First-principles data

HfZrFeCu (No. 216) was studied in r2SCAN meta-GGA, where its computed energy band gap equals 0.00 eV.